Simulation summary

Crystal; Space group; Case; Functional; Remark; Seebeck coefficient (1e+18 cm⁻³ doping, 900 K) [μV/K]; Seebeck coefficient (1e+19 cm⁻³ doping, 900 K) [μV/K]; Seebeck coefficient (1e+20 cm⁻³ doping, 900 K) [μV/K]; Seebeck coefficient (1e+21 cm⁻³ doping, 900 K) [μV/K]
AgAlP₂S₆; C2; hole carriers; r²SCAN with spin–orbit coupling; -; 746; 548; 352; 166
C₁₀H₈CdCl₂N₂; Pban; hole carriers; r²SCAN with spin–orbit coupling; -; 775; 576; 378; 181
LaCuW2O8; P-1; holes; HSE06 with spin–orbit coupling; -; 779; 581; 382; 182
Ge₅SeTe₄; I4/mmm; hole carriers; r²SCAN with spin–orbit coupling; The undoped crystal's own electrons and holes change the coefficient by 10 μV/K or more up to 10¹⁸ per cm³ at 300 K, up to 10¹⁹ at 600 K and up to 10²⁰ at 900 K, and the second set's often at heavier doping and lower temperature too. Those values hang on the gap, and on giving electrons and holes the same relaxation time. r2SCAN usually makes a gap too narrow. HSE06 gives these bands a gap of 0.25 eV; 80; 94; 160; 88
Au₂F₈Zn; P2₁/c; hole carriers; r²SCAN with spin–orbit coupling; The holes are so heavy that they may hop rather than move in bands, which the calculation assumes; 874; 675; 477; 277
GaLa₅Te₈; I4̄; hole carriers; r²SCAN with spin–orbit coupling; The undoped crystal's own electrons and holes change the coefficient by 10 μV/K or more up to 10¹⁸ per cm³ at 900 K, and the second set's often at heavier doping and lower temperature too. Those values hang on the gap, and on giving electrons and holes the same relaxation time. r2SCAN usually makes a gap too narrow. HSE06 gives these bands a gap of 1.38 eV; 646; 487; 290; 98
CaCuSSe₂Y; Cmcm; hole carriers; r²SCAN with spin–orbit coupling; -; 704; 511; 318; 150
CrO₁₂W₃; P1; hole carriers; HSE06 with spin–orbit coupling; -; 858; 660; 462; 266